| compound | space group | functional | result |
|---|---|---|---|
| Mn3Al9Si | P63/mmc, No. 194 | r2SCAN | bulk modulus 117 GPa |
| Na2BaRuF8 | P2/m, No. 10 | r2SCAN | energy above hull 73 meV/atom; cohesive energy 4.33 eV/atom; density 3.90 g/cm³ |